Y-Ir-In compound Y2Ir2In in C2/c; r2SCAN meta-GGA; states at the Fermi level per eV per atom of its element (Y 4d) 0.68; states at the Fermi level per eV per atom of its element (Ir 5d) 0.63; states at the Fermi level per eV per atom of its element (In 5s) 0.081; states at the Fermi level per eV per atom of its element (In 5p) 0.44
SrPd2Al2 in P4/nmm; r2SCAN meta-GGA; states at the Fermi level per eV per atom of its element (Sr 4d) 0.48; states at the Fermi level per eV per atom of its element (Pd 4d) 0.21; states at the Fermi level per eV per atom of its element (Al 3p) 0.59
Ta-Fe-Ru-Zn compound TaFeRuZn in F-43m; r2SCAN meta-GGA; states at the Fermi level per eV per atom of its element (Ta 5d) 0.18; states at the Fermi level per eV per atom of its element (Fe 3d) 0.65; states at the Fermi level per eV per atom of its element (Ru 4d) 0.25; states at the Fermi level per eV per atom of its element (Zn 3d) 0.012
Ca-Mg-Al compound CaMg9Al3 in C2/m; r2SCAN meta-GGA; states at the Fermi level per eV per atom of its element (Ca 3d) 0.55; states at the Fermi level per eV per atom of its element (Al 3p) 0.39
Nb-Au-Ga compound Nb2AuGa3 in P6_3/mmc; r2SCAN meta-GGA; states at the Fermi level per eV per atom of its element (Nb 4d) 0.52; states at the Fermi level per eV per atom of its element (Au 5d) 0.067; states at the Fermi level per eV per atom of its element (Ga 4s) 0.004; states at the Fermi level per eV per atom of its element (Ga 4p) 0.072
ruthenium rhodium gallium silicide (RuRhGaSi) in F-43m; r2SCAN meta-GGA; states at the Fermi level per eV per atom of its element (Ru 4d) 0.53; states at the Fermi level per eV per atom of its element (Rh 4d) 0.33; states at the Fermi level per eV per atom of its element (Ga 4s) 0.059; states at the Fermi level per eV per atom of its element (Ga 4p) 0.056; states at the Fermi level per eV per atom of its element (Si 3p) 0.062
Sc-Co-Zn compound Sc2Co2Zn15 in R-3m; r2SCAN meta-GGA; states at the Fermi level per eV per atom of its element (Sc 3d) 0.86; states at the Fermi level per eV per atom of its element (Co 3d) 0.73; states at the Fermi level per eV per atom of its element (Zn 3d) 0.007
ZrNiP2 in P4/nmm; r2SCAN meta-GGA; states at the Fermi level per eV per atom of its element (Zr 4d) 0.20; states at the Fermi level per eV per atom of its element (Ni 3d) 0.34; states at the Fermi level per eV per atom of its element (P 3p) 0.18
AgBa2Ge2Si in Fmmm; r2SCAN meta-GGA; states at the Fermi level per eV per atom of its element (Ba 5d) 0.19; states at the Fermi level per eV per atom of its element (Ag 4d) 0.012; states at the Fermi level per eV per atom of its element (Ge 4s) 0.008; states at the Fermi level per eV per atom of its element (Ge 4p) 0.16; states at the Fermi level per eV per atom of its element (Si 3p) 0.065
Mg-Cu-Al compound Mg5Cu6Al in Immm; r2SCAN meta-GGA; states at the Fermi level per eV per atom of its element (Cu 3d) 0.053; states at the Fermi level per eV per atom of its element (Al 3p) 0.35
Ti3IrPd2 in P4/mmm; r2SCAN meta-GGA; states at the Fermi level per eV per atom of its element (Ti 3d) 1.29; states at the Fermi level per eV per atom of its element (Ir 5d) 0.33; states at the Fermi level per eV per atom of its element (Pd 4d) 0.29
ζ-Sn3Cu10 in P6_3/m; r2SCAN meta-GGA; states at the Fermi level per eV per atom of its element (Cu 3d) 0.069; states at the Fermi level per eV per atom of its element (Sn 5s) 0.056; states at the Fermi level per eV per atom of its element (Sn 5p) 0.35